Calculated properties

r2SCAN meta-GGA gives BaSm2PtO5 (No. 127) a cell volume (18 atoms) of 264.2 Å³.